CuAg$_2$SnTe$_4$ (copper silver tin telluride) (space group I-42m) was studied in DFT-HSE06, where its cell volume (Z = 2) equals 496.8 Å³. Pt4S3Se2Te3 (space group P3m1) was studied in r2SCAN+rVV10, where its conventional cell volume equals 264.3 Å³ and its number of formula units Z equals 1. In$_2$Al$_4$As$_5$Sb (space group P3m1) was studied in DFT-r2SCAN, where its unit cell volume equals 308.8 Å³ and its number of atoms in the cell equals 12. Within DFT-r2SCAN, Bi$_6$VO$_{12}$ (bismuth vanadium oxide) (space group R-3) is found to have a conventional cell volume (hexagonal axes, 57 atoms) of 838.5 Å³ and a volume per atom of 14.71 Å³. Within r2SCAN+U, KLiMn$_2$O$_5$ (potassium lithium manganese oxide) (space group P1) is found to have a unit-cell volume (Z = 2) of 223.2 Å³. Li$_2$HgO$_2$ (lithium mercury oxide) (space group Amm2) was studied in DFT-r2SCAN, where its volume of the unit cell (Z = 8) equals 528.4 Å³. Within DFT-PBEsol, SrCa$_2$V$_2$O$_8$ (strontium calcium vanadium oxide) (space group C2/m) is found to have a unit cell volume (Z = 2) of 339.0 Å³. 2H-tungsten diselenide was studied in r2SCAN+rVV10, where its unit cell volume equals 124.0 Å³, its number of formula units Z equals 2 and its volume per atom equals 20.67 Å³.